Calculated properties

At the r2SCAN level, Ga₂GeS₄ in Cccm, No. 66 shows an electron mass parallel to the b-axis of 0.35 m₀, an electron mass parallel to the a-axis of 0.91 m₀ and an electron effective mass along the c axis of 1.2 m₀.

At the r2SCAN level, CuMg₃₀AlO₃₂ in P4/mmm, No. 123 shows an electron effective mass in the ab plane of 0.38 m₀ and an electron effective mass along the c axis of 0.37 m₀.

At the r2SCAN level, GeO2 in Ama2 shows an electron mass parallel to the a-axis of 0.49 m₀, an electron mass parallel to the b-axis of 0.49 m₀ and an electron effective mass along the c axis of 0.53 m₀.

At the r2SCAN level, KSi₂O₃N in P6₃22, No. 182 shows an electron effective mass in the ab plane of 0.46 m₀ and an electron effective mass along the c axis of 0.54 m₀.

At the r2SCAN+rVV10 level, Na₂TlNp₃Te₆ in C2/m, No. 12 shows an electron mass parallel to the b-axis of 0.25 m₀, an electron effective mass along the c axis of 0.82 m₀ and an electron effective mass perpendicular to the bc plane of 11 m₀.

At the r2SCAN+rVV10 level, Cd₃Ga₂Cl₈ in C2/m, No. 12 shows a me* (19° from c*) of 0.56 m₀, an electron mass parallel to the b-axis of 0.67 m₀ and an effective electron mass at 19° to the a direction of 0.92 m₀.

According to r2SCAN, Ag2P7 in C2/m has a me* (4° from c*) of 0.46 m₀, an effective electron mass at 4° to the a direction of 0.82 m₀ and an electron mass parallel to the b-axis of 1.4 m₀.

According to r2SCAN, SrMg2Ti2O7 in Imm2 has an electron mass parallel to the a-axis of 0.86 m₀, an electron effective mass along the c axis of 9.4 m₀ and an electron mass parallel to the b-axis of 17 m₀.

According to r2SCAN, Cs2KErF6 in I4/m has an electron effective mass in the ab plane of 0.47 m₀ and an electron effective mass along the c axis of 0.50 m₀.

At the r2SCAN+rVV10 level, CsNd₂Ag₃Te₅ in Cmcm, No. 63 shows an electron mass parallel to the a-axis of 0.24 m₀, an electron effective mass along the c axis of 1.2 m₀ and an electron mass parallel to the b-axis of 1.3 m₀.

At the r2SCAN level, Ta₉O₂₁(PO₄) in I4̄, No. 82 shows an electron effective mass in the ab plane of 1.6 m₀ and an electron effective mass along the c axis of 1.1 m₀.

At the r2SCAN+rVV10 level, Tl₂TcBr₄Cl₂ in C2/m, No. 12 shows an electron mass parallel to the b-axis of 1.1 m₀, an electron m* at 8° relative to the c axis of 1.5 m₀ and an electron eff. mass (8° off the (100) normal) of 4.2 m₀.